Calculated properties

PBE predicts that ScHfCr4 (#164) has a cell volume of 178.3 Å³ and a number of atoms in the cell of 12.

r2SCAN+rVV10 gives Li4Eu3Bi4 (#71) a cell volume of 569.6 Å³ and a number of atoms in the cell of 22.

HSE06 predicts that Na2GeTeO6 (#146) has a cell volume (hexagonal axes, Z = 3) of 361.5 Å³.

r²SCAN gives HfTi2N3 (#71) a cell volume of 123.4 Å³ and a number of formula units Z of 2.

r²SCAN gives CsCuCl2 (#63) a cell volume (16 atoms) of 432.8 Å³ and a volume per atom of 27.05 Å³.

r2SCAN+rVV10 gives C10H16N6S (#2) a cell volume of 577.5 Å³, a number of formula units Z of 2 and a volume per atom of 8.750 Å³.

MS2 gives L12 ScPt3 (#221) a cell volume (4 atoms) of 61.72 Å³ and a volume per atom of 15.43 Å³.

r2SCAN+rVV10 gives ordered Mg0.25Cd0.25Zn0.5Te (#121) a cell volume of 495.4 Å³, a number of atoms in the cell of 16 and a volume per atom of 30.96 Å³.

SevenNet-l3i5 (machine-learned potential) gives V5Pd (#65) a cell volume of 165.5 Å³, a number of formula units Z of 2 and a volume per atom of 13.79 Å³.

PBEsol gives NaInTe2 (#140) a cell volume of 482.6 Å³ and a number of atoms in the cell of 16.

r2SCAN+U gives Ni2CrF6 (#136) a cell volume of 209.2 Å³, a number of atoms in the cell of 18 and a volume per atom of 11.62 Å³.

rVV10 gives titanium disulphide (TiS2) (#160) a cell volume (hexagonal axes, 9 atoms) of 176.5 Å³.